r²SCAN predicts that NaLiMgZrSe4 (space group P2/m, no. 10) (-1% uniaxial strain along [100]) has an atomic volume of 21.7 Å^3/atom.

GGA-PBEsol predicts that NiAsO4 (space group I4_1md, no. 109) has an atomic volume of 9.3 Å^3/atom.

r²SCAN gives NaAl(SeO4)2 (space group C2/m, no. 12) an atomic volume of 12.6 Å^3/atom.

r²SCAN gives MgTiCu4Al2 (space group P4/mmm) an atomic volume of 13.6 Å^3/atom.

GGA-PBEsol gives Sr12Si3GeO4 (space group Pm, no. 6) (-1.5% uniaxial strain along [001]) an atomic volume of 24.7 Å^3/atom.

GGA-PBEsol gives VIr2NbO8 (space group Cmm2, no. 35) an atomic volume of 10.7 Å^3/atom.

r²SCAN gives Mn2NiPd5 (space group I4/mmm, no. 139) an atomic volume of 14.3 Å^3/atom.

r²SCAN gives ScPaV2O8 (space group I-4) an atomic volume of 11.2 Å^3/atom.